Calculated properties

formula & space group & system & functional & maximum first-shell N–neighbour separation r$_{max}$ [Å] & relative volume variation [%] \\
\hline
C$_{24}$H$_{18}$NPS & P-1, triclinic & pressurized to 1 GPa & rVV10 & 1.427 & -5.908 \\